| Crystal | Symmetry | Method | Remark | Result |
|---|---|---|---|---|
| amorphous B68H27N5 (density 1.439 g/cm³) | - | r2SCAN+rVV10 | a learned potential made the glass; this method failed its lab check; its conductivities tend to be low | Allen-Feldman thermal conductivity at 300 K 0.562 W/mK; coefficient of thermal diffusivity at 300 K 0.310 mm²/s |
| (C8H6O4)(C4H4N2) | P-1, No. 2 | r2SCAN+rVV10 | - | formation energy from the elements -0.3 eV per atom |
| Mg3GaSn2 | Cmmm | r²SCAN | - | CIE 1976 lightness 90; redness (a*) -2; color parameter b* -3; C*ab 3 |
| intermetallic Zr6RuIn | R-3, No. 148 | r²SCAN | - | compression modulus 97 GPa |
| RbF·H2O | Pnma | r²SCAN | - | electric field gradient Vzz at F -2.27 ×10²¹ V/m²; F-site field-gradient asymmetry parameter 0.68 |
| BaAgSn3 | I4mm | r²SCAN | - | electric field gradient Vzz at Ba 1.30 ×10²¹ V/m²; Ba-site field-gradient asymmetry parameter 0.00; magnitude of e²qQ/h at the Ba site 7.43 MHz; maximum barium nuclear quadrupole resonance (NQR) frequency 3.71 MHz; electric field gradient Vzz at Ag -1.43 ×10²¹ V/m²; Ag-site field-gradient asymmetry parameter 0.00 |
| NaBa7Sr8(O2)16 | P1, No. 1 | r2SCAN0 | the magnetic order is undecided | highest magnetic moment on any atom 0.32 μ_B; Js 0.02 T |
| PbHgI2 (lead mercury iodide) | R3m, No. 160 | r2SCAN + SOC | - | spin splitting of the valence band 0.00 meV; CB spin splitting 0.00 meV; CB spin-splitting coefficient α 0.07 eV Å |